DFT results

| crystal | space group | case | functional | remark | result |
|---|---|---|---|---|---|
| C9H12LiNO3 | P-1 | - | r2SCAN + SOC | - | energy separation of the spin-split valence bands 0.00 meV; k-linear spin-splitting coefficient of the valence band 0.00 eV Å; conduction band spin-splitting energy 0.00 meV; conduction-band spin-splitting coefficient α 0.00 eV Å |
| KAs4O6I | P6/mmm, No. 191 | n-type conduction | HSE06 + SOC | - | (PF/τ)_max (300 K) 9.6 ×10¹⁰ W/(m K² s); (PF/τ)_max (600 K) 29 ×10¹⁰ W/(m K² s); (PF/τ)_max (900 K) 53 ×10¹⁰ W/(m K² s) |
| Ti2SiO6 | P-31m | - | DFT (PBEsol) | - | E_form -2.87 eV/atom |
| SrScAs | P4/nmm | - | r2SCAN+rVV10 | - | unscreened Drude ħω_p 2.29 eV; minimum Drude plasma frequency over polarization directions 2.06 eV; lowest-energy plasmon 13.09 eV; solar absorptance of an opaque sample 67 %; fraction of daylight transmitted by a 10-nm-thick film 60 %; spectral width of the hyperbolic regime 0.00 eV |
| Tl2PrNdS4 | P2/m | - | r2SCAN+rVV10 shifted to the HSE06 gap | - | refractive index nb at 589 nm 2.76; refractive index n along [100] at λ = 589 nm 2.76; RI (λ = 589 nm, ⊥ ab plane) 2.79 |
| Sc5O2 | C2/c, No. 15 | - | r2SCAN meta-GGA | - | average volume per atom 16.7 Å3/atom |
| K2PuCl4F2 | P-1, No. 2 | - | r2SCAN+U | - | minimum plutonium–fluorine bond distance d_min 2.12 angstrom; minimum plutonium–chlorine bond distance d_min 2.63 angstrom; minimum potassium–fluorine bond distance d_min 2.68 angstrom |
| Pd2RuO6 | P42/mnm, No. 136 | ruthenium-99 Mössbauer spectra | r2SCAN meta-GGA | - | Ru Mössbauer isomer shift with respect to ruthenium metal -0.10 mm/s; electric quadrupole interaction parameter eQV_zz for ruthenium 0.77 mm/s; Vzz(Ru) 9.93 ×10²¹ V/m²; asymmetry parameter η of the Ru EFG tensor 0.88 |
| Cs3Nb5O14 | P31m | - | r2SCAN meta-GGA | - | E above hull 68 meV/atom; cohesive energy (E_coh) 6.11 eV/atom; mass per unit volume 4.25 g/cm^3 |
| α-quartz SiO2 | P3221, No. 154 | magnesium–fluorine defect pair (Mg_Si–F_O) | HSE06 hybrid DFT | - | magnetic moment (q = 0) 1 μ_B; magnetic moment (q = -1) 0 μ_B |
| Fm-3m Au(100) on Fm-3m CsF(100) | - | - | r2SCAN+rVV10 with HSE06 band edges | this method failed a lab check: a barrier's change between two metals on one substrate | n-SBH 5.17 eV; p-SBH 2.17 eV |
| CsY2TlS4 | P-6m2, No. 187 | - | rVV10+SOC | - | lowest zone-center optical phonon frequency (negative if imaginary) 38.66 1/cm |
| C3H7NO7Zn | P212121, No. 19 | - | r2SCAN+rVV10 | - | E above hull 222 meV/atom; cohesive energy (E_coh) 4.35 eV/atom; mass per unit volume 2.09 g/cm^3 |
| La2Ag2In3 | Cmcm, No. 63 | - | r2SCAN meta-GGA | - | In 5s electron count per atom (filled states) 1.2; occupied In 5s band centre relative to EF -5.57 eV; In 5p electron count per atom (filled states) 2.3; occupied In 5p band centre relative to EF -1.80 eV |
| CaVTeO6 | P-31c | - | r2SCAN meta-GGA | - | specific heat capacity at constant volume cV (T = 298 K) 0.525 J/(g K) |
| Lu3ScS8 | P1 | on the lattice of YLu3S8 | r2SCAN meta-GGA | - | average nearest-neighbor distance 2.472 angstrom; ⟨dNN⟩ (Sc site, 7-fold coordination) 2.721 angstrom |